DFT results

| crystal | symmetry | method | result |
|---|---|---|---|
| indium gallium antimonide (InGaSb2) | R3m | PET-OMAD-S (machine-learned potential) | conventional cell volume (hexagonal axes) 757.2 Å³; number of formula units Z 6 |
| bismuth indium gallium oxide (BiInGa2O6) | P-3m1 | LDA | volume of the conventional unit cell (10 atoms) 122.7 Å³ |